DFT results

Task: estimate the PBE0 result for ordered MgS0.5Se0.5 (space group I-42d) (biaxial ε∥ = -1%, (001) plane).
Answer: calculated direct band gap 4.702 eV

Q: What does HSE give for Ga2Se2Te (space group I41md) (biaxial ε∥ = -0.75%, (001) plane)?
A: The calculated direct band gap is 2.681 eV, the harmonic average of the effective mass of holes over crystal directions is 0.475 mₑ, the total energy per atom referenced to zero strain is 0.474 meV/atom and the mean biaxial stress (tension positive) is -0.486 GPa.

Q: What does LMBJ give for CdMg3S2Te2 (space group Pm)?
A: The calculated direct band gap is 2.167 eV.

Task: estimate the HSE result for Na2HOBr (space group P21/m).
Answer: calculated direct band gap 4.759 eV

Task: estimate the GGA-PBEsol result for AsLaO4 (space group I41/amd) (-3% (001) biaxial strain, out-of-plane dimension fixed).
Answer: calculated direct band gap 4.155 eV

Task: estimate the HSE result for Al2BaSe2Te2 (space group Cccm) (uniaxial strain ε = +1% along [100]).
Answer: calculated direct band gap 3.373 eV

Q: What does HSE give for Cl6Cs2SnSr (space group Fm-3m)?
A: The calculated direct band gap is 4.468 eV.

Q: What does HSE give for Cd3ZnTe3S (space group Pmm2) (+2% uniaxial strain along [001], other dimensions held)?
A: The calculated direct band gap is 1.204 eV, the total energy per atom referenced to zero strain is 2.197 meV/atom and the tension-positive uniaxial stress is 1.131 GPa.

Q: What does HSE give for LuTaN2O (space group P21/c)?
A: The calculated direct band gap is 3.450 eV.

Q: What does GW (G₀W₀@HSE06) give for Al3In2NP4 (space group R3m) (lattice fixed to that of Ga2Al3NP4)?
A: The calculated direct band gap is 0.871 eV.

Q: What does PBEsol+D3(BJ) give for AlBrI2 (space group C2/m)?
A: The calculated direct band gap is 3.378 eV.

Task: estimate the evGW0@PBEsol result for Ga4GePb4S12 (space group P-421c) (biaxial ε∥ = +3.6%, (001) plane).
Answer: calculated direct band gap 3.325 eV
Experimentally, unstrained Ga4GePb4S12 (tetragonal, P-421c) has a band gap of 2.35 eV (approximate).

Task: estimate the HSE result for HgMg2S2Se (space group R3m).
Answer: calculated direct band gap 1.597 eV

Task: estimate the r²SCAN result for In2GaScN4 (space group Amm2).
Answer: calculated direct band gap 1.137 eV

Q: What does r²SCAN give for Ag2Br4Hg (101) (space group I-42m) (10.7 Å thick film)?
A: The calculated direct band gap is 1.946 eV.

Q: What does r2SCAN+SOC give for ordered In0.2Al0.8P (space group R3m) (lattice fixed to that of InGa4P5)?
A: The calculated direct band gap is 2.474 eV.

Task: estimate the B3LYP result for GeO8ScSiTa (space group I-4m2) (biaxial ε∥ = +1.6%, (001) plane).
Answer: calculated direct band gap 5.927 eV

Task: estimate the HSE06+D3 result for PdS2Cl6 (space group P-1) (at 2 GPa).
Answer: calculated direct band gap 2.942 eV

Q: What does HSE06+D3 give for Br2La2Sn (space group R-3m)?
A: The calculated direct band gap is 0.840 eV and the harmonic average of the effective mass of holes over crystal directions is 0.549 mₑ.

Task: estimate the HSE result for AgInMn2Te4 (space group I-42m) (+1.5% (001) biaxial strain, out-of-plane dimension fixed).
Answer: calculated direct band gap 1.969 eV, highest spin moment of any atom 4.636 μB, total energy per atom referenced to zero strain 3.869 meV/atom and mean biaxial stress (tension positive) 1.195 GPa

Task: estimate the PBEsol+D3 result for CuAu-ordered Ga0.5Al0.5As (space group P-4m2).
Answer: calculated direct band gap 0.964 eV

Q: What does HISS give for Ca2Si (space group Fm-3m)?
A: The calculated direct band gap is 1.280 eV.
Experiment gives Ca2Si (Pnma) a band gap of 0.9 eV (298 K).

Q: What does HSE give for F5InSn (space group Immm)?
A: The calculated direct band gap is 3.953 eV.

Task: estimate the HSE result for PbGeO3 (space group Pmmn).
Answer: calculated direct band gap 3.817 eV, harmonic average of the effective mass of holes over crystal directions 1.081 mₑ and median of the energy distribution of optical transitions 8.032 eV